{"compound": "Au3Rh2Zn4", "space_group": "P-3m1", "method": "r2SCAN meta-GGA", "cell volume V (Z = 1) [Å³]": 132.7}
{"compound": "Cl4Fe2O", "space_group": "C2/c", "method": "r2SCAN+U+rVV10", "cell volume V [Å³]": 688.2, "number of atoms in the cell": 28, "volume per atom [Å³]": 24.58}
{"compound": "RbCdYF6", "space_group": "P312", "method": "BEEF-vdW", "cell volume V [Å³]": 189.9, "number of atoms in the cell": 9, "volume per atom [Å³]": 21.10}
{"compound": "Ca7O16PdSr8", "space_group": "Cmcm", "method": "r2SCAN meta-GGA", "cell volume V [Å³]": 1981, "number of formula units Z": 4, "volume per atom [Å³]": 15.48}
{"compound": "LaFe2P2", "space_group": "I4/mmm", "method": "PET-MAD-S 1.6 (machine-learned potential)", "cell volume V [Å³]": 160.3, "number of formula units Z": 2}
{"compound": "C5HfTi3W", "space_group": "R3m", "method": "DFT (PBEsol)", "cell volume V (hexagonal axes, Z = 3) [Å³]": 312.6}
{"compound": "TaPtSe4", "space_group": "P2/m", "method": "rev-vdW-DF2", "cell volume V [Å³]": 135.5, "number of atoms in the cell": 6}
{"compound": "OSeZn2", "space_group": "P-4m2", "method": "DFT (PBEsol)", "cell volume V [Å³]": 129.8, "number of formula units Z": 2, "volume per atom [Å³]": 16.22}